## ScCo2Si2 in I4/mmm
r2SCAN results
bulk elastic modulus: 172 GPa